amorphous B0.368C0.632:H (32 at.% H, ρ = 2.374 g/cm³) | r²SCAN+rVV10 (remark: a learned potential made the glass; the glass is under strong stress; this method failed its lab check; its conductivities tend to be low) | Allen-Feldman thermal conductivity (100 K): 0.439 W/(m K) | Allen-Feldman thermal conductivity (150 K): 0.782 W/(m K) | Allen-Feldman thermal conductivity (200 K): 1.10 W/(m K) | Allen-Feldman thermal conductivity (250 K): 1.36 W/(m K) | Allen-Feldman thermal conductivity (400 K): 1.91 W/(m K) | Allen-Feldman thermal conductivity (500 K): 2.12 W/(m K)
amorphous hafnium zirconium aluminum oxide (Hf0.54Zr0.33Al0.13O1.935) | r²SCAN+rVV10 (remark: a learned potential made the glass; this method failed its lab check; its conductivities tend to be low) | Allen-Feldman thermal conductivity (100 K): 0.409 W/(m K) | Allen-Feldman thermal conductivity (150 K): 0.586 W/(m K) | Allen-Feldman thermal conductivity (200 K): 0.722 W/(m K) | Allen-Feldman thermal conductivity (250 K): 0.821 W/(m K) | Allen-Feldman thermal conductivity (400 K): 0.983 W/(m K) | Allen-Feldman thermal conductivity (500 K): 1.03 W/(m K)